First-principles data

crystal	space group	functional	conventional cell volume (6 atoms) [Å³]
ZnCaCl4	P2/m, #10	SevenNet-0+D3(BJ) (machine-learned potential)	145.5